HSE06 hybrid DFT predicts that TiNb3B4 (space group Pmm2) has a cell volume V (8 atoms) of 88.40 Å³.